compound  space group  case  method  Ead of O using RPBE [eV]
Sc2IrAg (110) surface  Fm-3m, no. 225  slab: large  RPBE  -2.05